{"compound": "InGa6AlN8", "space_group": "P-42m", "method": "MACE-MPA-0+D3(BJ) (machine-learned potential)", "unit cell volume [Å³]": 188.0, "number of formula units Z": 1}
{"compound": "Ba2MnReSb4", "space_group": "I-4m2", "method": "DFT-PBE", "unit cell volume (16 atoms) [Å³]": 470.2}
{"compound": "Tl3SbTe3", "space_group": "R3m", "method": "MACE-MPA-0 (machine-learned potential)", "remark": "doubtful: it relaxed to a cell whose proportions differ from the given one's by over 8%", "unit-cell volume (hexagonal axes) [Å³]": 808.8, "number of formula units Z": 3}
{"compound": "Cs6KNaS4", "space_group": "I-42m", "method": "PET-MAD-S 1.6 (machine-learned potential)", "unit cell volume [Å³]": 1000, "number of formula units Z": 2}
{"compound": "ZrSnSe4", "space_group": "P-3m1", "method": "r2SCAN+rVV10", "unit cell volume (Z = 1) [Å³]": 155.8}
{"compound": "In2Al4As3P3", "space_group": "P3m1", "method": "DFT-HSE06", "unit cell volume (12 atoms) [Å³]": 279.6}
{"compound": "Ta3VMo2", "space_group": "P4/mmm", "method": "DFT-HSE06", "volume of the conventional unit cell (Z = 1) [Å³]": 97.47}
{"compound": "Au2SbI", "space_group": "P-1", "method": "r2SCAN+rVV10", "unit cell volume [Å³]": 1288, "number of formula units Z": 12, "volume per atom [Å³]": 26.84}
{"compound": "Co3NiSi4", "space_group": "R3", "method": "SevenNet-0 (machine-learned potential)", "unit cell volume (hexagonal axes) [Å³]": 264.5, "number of formula units Z": 3}
{"compound": "In6P4SbAs", "space_group": "C222", "method": "GFN1-xTB (tight binding)", "conventional cell volume [Å³]": 670.1, "number of atoms in the cell": 24}
{"compound": "Se", "space_group": "C2/m", "method": "MS2", "cell volume [Å³]": 134.8, "number of atoms in the cell": 6, "volume per atom [Å³]": 22.47}
{"compound": "kyawthuite (BiSbO4)", "method": "DFT-r2SCAN", "unit cell volume [Å³]": 315.4, "number of formula units Z": 4}
{"compound": "CuI2Br", "space_group": "P21/m", "method": "DFT-PBEsol", "volume of the conventional unit cell [Å³]": 247.5, "number of atoms in the cell": 8}
{"compound": "beta-CdIn2Se4", "space_group": "I-4", "method": "DFT-r2SCAN", "unit cell volume (Z = 2) [Å³]": 411.7}
{"compound": "Au7Cu2", "space_group": "C2/m", "method": "DFT-PBEsol", "conventional cell volume (Z = 2) [Å³]": 285.5}
{"compound": "V6NiGa", "space_group": "Pm-3", "method": "r2SCAN+rVV10", "unit-cell volume (8 atoms) [Å³]": 102.7}